DFT results

r2SCAN+U run on monoclinic Mn3(SeO3)4 (#14) finished: total spin moment = 0.00 μB/formula unit